DFT results

Task: estimate the DFT-r2SCAN result for Ca on Hf's site next to Sc on Hf's site in monoclinic HfO2 (space group P21/c) (remark: the host may rearrange around Ca_Hf–Sc_Hf(0); the host may rearrange around Ca_Hf–Sc_Hf(-1)).
Answer: (0/-1) acceptor level above the valence band 0.25 eV

Q: What does r²SCAN with HSE06 band edges give for the tin vacancy ($\mathrm{V_{Sn}}$) in Cu$_6$SnWSe$_8$ (space group F$\bar{4}$3m, cubic)?
A: The (+2/+1) double donor level above the valence band is 0.54 eV and the (+2/+1) double donor level below the conduction band is 0.51 eV.

Q: What does DFT-HSE06 give for interstitial H in RbGe3As3 (space group Pnma)?
A: The (+1/-1) transition level above the valence band is 1.02 eV and the (+1/-1) transition level below the conduction band is 0.20 eV.

Q: What does DFT-HSE06 give for the silicon vacancy ($\mathrm{V_{Si}}$) in beta-Si$_3$N$_4$ (remark: v_Si can rearrange into a lower defect)?
A: The (0/-1) acceptor level above the valence band is 1.21 eV, the (0/-1) acceptor level below the conduction band is 4.56 eV, the (-1/-2) double acceptor level above the valence band is 1.69 eV, the (-1/-2) double acceptor level below the conduction band is 4.08 eV, the (-2/-3) triple acceptor level above the valence band is 3.06 eV and the (-2/-3) triple acceptor level below the conduction band is 2.72 eV.

Q: What does DD-RSH-CAM give for hydrogen in an interstitial position ($\mathrm{H_{i}}$) in defect chalcopyrite ZnGa$_2$Se$_4$?
A: The (+1/-1) transition level above the valence band is 2.25 eV and the (+1/-1) transition level below the conduction band is 0.74 eV.

Task: estimate the DFT-HSE06 result for cadmium-site indium ($\mathrm{In_{Cd}}$) in Cd$_3$Se$_2$S (space group Cc, monoclinic) (site at 0.0 0.24 0.51, multiplicity 4, Wyckoff letter a).
Answer: (+1/0) donor level above the valence band 1.67 eV and (+1/0) donor level below the conduction band 0.02 eV

Q: What does r²SCAN with HSE06 band edges give for a lead-on-sodium antisite defect ($\mathrm{Pb_{Na}}$) in Na$_4$PbO$_4$ (space group P$\bar{1}$, triclinic) (2i position, fractional coordinates 0.24, 0.98, 0.57) (remark: further charges may be stable)?
A: The (+3/+2) triple donor level above the valence band is 0.75 eV, the (+3/+2) triple donor level below the conduction band is 2.06 eV, the (+2/+1) double donor level above the valence band is 0.94 eV, the (+2/+1) double donor level below the conduction band is 1.88 eV, the (+1/0) donor level above the valence band is 2.71 eV and the (+1/0) donor level below the conduction band is 0.11 eV.

Task: estimate the DFT-HSE06 result for a lithium–lithium defect pair ($\mathrm{Li_{i}}$–$\mathrm{Li_{Ga}}$) in hexagonal GaN.
Answer: (+1/0) donor level above the valence band 0.22 eV, (+1/0) donor level below the conduction band 2.97 eV, (0/-1) acceptor level above the valence band 0.58 eV and (0/-1) acceptor level below the conduction band 2.61 eV

Task: estimate the DFT-HSE06 result for the niobium vacancy ($\mathrm{V_{Nb}}$) in wolframite InNbO$_4$ (remark: further charges may be stable).
Answer: (0/-1) acceptor level above the valence band 2.15 eV, (0/-1) acceptor level below the conduction band 2.73 eV, (-1/-4) transition level above the valence band 2.73 eV and (-1/-4) transition level below the conduction band 2.14 eV

Task: estimate the r²SCAN with HSE06 band edges result for hafnium-site aluminum ($\mathrm{Al_{Hf}}$) in RbLiHfS$_3$ (space group Cmcm, orthorhombic).
Answer: (+1/0) donor level above the valence band 0.50 eV, (+1/0) donor level below the conduction band 2.01 eV, (0/-1) acceptor level above the valence band 0.70 eV and (0/-1) acceptor level below the conduction band 1.81 eV

Q: What does DFT-HSE06 give for Si on La's site next to a vacancy of La in hexagonal La2O3 (space group P-3m1) (remark: the host may rearrange around Si_La–v_La(+1); Si_La–v_La can rearrange into a lower defect)?
A: The (+1/-2) transition level above the valence band is 1.36 eV and the (+1/-2) transition level below the conduction band is 3.94 eV.

Q: What does DFT-HSE06 give for cadmium-site lithium ($\mathrm{Li_{Cd}}$) in Hg$_2$CdZnS$_4$ (space group I$\bar{4}$2m, tetragonal)?
A: The (+1/-1) transition level above the valence band is 0.39 eV and the (+1/-1) transition level below the conduction band is 0.98 eV.

Task: estimate the PBE0 result for B on Al's site next to Y on Al's site in wurtzite AlN (space group P63mc).
Answer: (+1/0) donor level above the valence band 1.26 eV and (0/-1) acceptor level above the valence band 5.88 eV

Task: estimate the r²SCAN+rVV10 with HSE06 band edges result for tin-site aluminum ($\mathrm{Al_{Sn}}$) in Ag$_2$CdSnSe$_2$S$_2$ (space group Fmm2, orthorhombic).
Answer: (0/-1) acceptor level above the valence band 0.05 eV and (0/-1) acceptor level below the conduction band 0.86 eV

Q: What does DFT-HSE06 give for a native oxygen interstitial ($\mathrm{O_{i}}$) in cubic BaZrO$_3$ (remark: further charges may be stable)?
A: The (0/-2) transition level above the valence band is 2.64 eV and the (0/-2) transition level below the conduction band is 2.05 eV.

Q: What does r²SCAN with HSE06 band edges give for a native silicon interstitial ($\mathrm{Si_{i}}$) in coesite (SiO$_2$)?
A: The (+4/+3) transition level above the valence band is 1.73 eV, the (+4/+3) transition level below the conduction band is 5.98 eV, the (+3/+2) triple donor level above the valence band is 1.93 eV, the (+3/+2) triple donor level below the conduction band is 5.77 eV, the (+2/+1) double donor level above the valence band is 3.42 eV and the (+2/+1) double donor level below the conduction band is 4.29 eV.

Task: estimate the PBE0 result for W on In's site next to interstitial F in InGaZnO4 (space group P2/m) (an ordered alloy).
Answer: (+2/+1) double donor level above the valence band 2.69 eV

Q: What does r²SCAN+rVV10 with HSE06 band edges give for tellurium-site oxygen ($\mathrm{O_{Te}}$) in SiAsTe$_3$ (space group R$\bar{3}$, rhombohedral) (remark: further charges may be stable)?
A: The (0/-2) transition level above the valence band is 0.76 eV and the (0/-2) transition level below the conduction band is 0.27 eV.

Q: What does r²SCAN with HSE06 band edges give for the oxygen vacancy ($\mathrm{V_{O}}$) in Na$_2$Ga$_2$GeO$_6$ (space group C2/m, monoclinic) (8j site at (0.22, 0.16, 0.69)) (remark: further charges may be stable)?
A: The (+2/+1) double donor level above the valence band is 2.90 eV, the (+2/+1) double donor level below the conduction band is 2.25 eV, the (+1/0) donor level above the valence band is 3.17 eV and the (+1/0) donor level below the conduction band is 1.98 eV.

Task: estimate the DD-RSH-CAM result for indium-site zirconium ($\mathrm{Zr_{In}}$) in zinc-blende InSb (space group F$\bar{4}$3m, cubic) (remark: further charges may be stable).
Answer: (+1/0) donor level above the valence band 0.40 eV and (+1/0) donor level below the conduction band 0.00 eV

Task: estimate the r²SCAN with HSE06 band edges result for interstitial Ge in SnGe3O8 (space group Immm) (remark: further charges may be stable).
Answer: (+4/+2) transition level above the valence band 2.19 eV, (+4/+2) transition level below the conduction band 1.09 eV, (+2/+1) double donor level above the valence band 3.21 eV, (+2/+1) double donor level below the conduction band 0.07 eV, (+1/0) donor level above the valence band 3.26 eV and (+1/0) donor level below the conduction band 0.02 eV

Q: What does DFT-HSE06 give for P on C's site in Y4C7 (space group P21/c) (site 2a at 0 0 0)?
A: The (+1/0) donor level above the valence band is 0.32 eV and the (+1/0) donor level below the conduction band is 0.00 eV.

Q: What does DD-RSH-CAM give for hydrogen in an interstitial position ($\mathrm{H_{i}}$) in In$_7$GaP$_8$ (space group F$\bar{4}$3m, cubic)?
A: The (+1/-1) transition level above the valence band is 1.33 eV and the (+1/-1) transition level below the conduction band is 0.13 eV.

Q: What does r²SCAN+rVV10 with HSE06 band edges give for the aluminum vacancy ($\mathrm{V_{Al}}$) in Ba$_2$CaAl$_2$As$_4$ (space group C2/m, monoclinic) (remark: further charges may be stable)?
A: The (0/-1) acceptor level above the valence band is 0.04 eV, the (0/-1) acceptor level below the conduction band is 0.80 eV, the (-1/-2) double acceptor level above the valence band is 0.82 eV and the (-1/-2) double acceptor level below the conduction band is 0.01 eV.

Task: estimate the DFT-HSE06 result for interstitial H in AgBS2 (space group R3c).
Answer: (+1/-1) transition level above the valence band 1.21 eV and (+1/-1) transition level below the conduction band 1.83 eV

Q: What does r²SCAN with HSE06 band edges give for zinc-site lithium ($\mathrm{Li_{Zn}}$) in SrZnPF (space group P4/nmm, tetragonal)?
A: The (0/-1) acceptor level above the valence band is 0.05 eV and the (0/-1) acceptor level below the conduction band is 1.66 eV.

Task: estimate the r²SCAN with HSE06 band edges result for O on N's site in Ca6GaN5 (space group P63/mcm) (site 4d at 1/3 2/3 0).
Answer: (+1/0) donor level above the valence band 1.60 eV and (+1/0) donor level below the conduction band 0.03 eV

Q: What does DFT-HSE06 give for barium-site erbium ($\mathrm{Er_{Ba}}$) in Ba$_4$Ga$_2$O$_7$ (space group P2$_1$/c, monoclinic) (Wyckoff 4e, x = 0.25, y = 0.21, z = 0.96) (remark: 4f levels left out)?
A: The (+1/-1) transition level above the valence band is 4.13 eV and the (+1/-1) transition level below the conduction band is 0.91 eV.

Q: What does DFT-HSE06 give for zinc-site aluminum ($\mathrm{Al_{Zn}}$) in chalcopyrite ZnSnSb$_2$?
A: The (+1/0) donor level above the valence band is 0.57 eV and the (+1/0) donor level below the conduction band is 0.00 eV.

Task: estimate the r²SCAN with HSE06 band edges result for tantalum-site tungsten ($\mathrm{W_{Ta}}$) in Mg$_2$TaN$_3$ (space group C2/m, monoclinic) (remark: further charges may be stable).
Answer: (+1/0) donor level above the valence band 1.80 eV

Q: What does r²SCAN with HSE06 band edges give for O vacancy in MgGeO3 (space group Pbca) (site 8c at 0.03 0.69 0.49) (remark: further charges may be stable)?
A: The (+2/0) transition level above the valence band is 2.46 eV and the (+2/0) transition level below the conduction band is 2.53 eV.

Q: What does r²SCAN+rVV10 with HSE06 band edges give for a tellurium-on-cadmium antisite defect ($\mathrm{Te_{Cd}}$) in MgCdTe$_2$ (space group R3m, rhombohedral) (remark: further charges may be stable)?
A: The (+2/+1) double donor level above the valence band is 0.24 eV, the (+2/+1) double donor level below the conduction band is 1.97 eV, the (+1/0) donor level above the valence band is 0.64 eV, the (+1/0) donor level below the conduction band is 1.57 eV, the (0/-2) transition level above the valence band is 1.53 eV and the (0/-2) transition level below the conduction band is 0.69 eV.